| Crystal | Symmetry | Theory | Result |
|---|---|---|---|
| ZrRu2 | Fd-3m | r2SCAN meta-GGA | ΔE_hull 114 meV/atom; atomisation energy per atom 6.46 eV per atom; DOS at E_F 1.17 per eV per atom; bare Sommerfeld coefficient 8.31 mJ/(mol K²); density 9.91 g/cm^3 |
| intermetallic ScZrRuPt | F-43m | PBEsol+DMFT | Sommerfeld coefficient γ 7.212 mJ/(mol K²) |